DFT results

Calculations on Pt2AuZn (Pmm2) with HSE06 (remark: doubtful: it includes the strain energy of another functional's geometry) yield a ΔE_f of -0.29 eV atom⁻¹.
With PET-MAD-S 1.6 (machine-learned potential), we obtain for wurtzite MgSe (biaxial ε_∥ = -1.2%, (10-10) plane) an energy difference ΔE with respect to the unstrained lattice of 1.640 meV atom⁻¹ and a direction-averaged in-plane stress σ_ip (positive for tension) of -0.832 GPa.
Calculations on CuAuGa4 (P4/mmm) with r2SCAN yield an absorptive part of the interband relative permittivity at 3 eV of 12 and an absorptive part of the interband relative permittivity at 5 eV of 4.0.
With r2SCAN, we obtain for the (0001) surface plane of barium chlorapatite (Ba5(PO4)3Cl) a surface energy per unit area of 0.60 J/m2.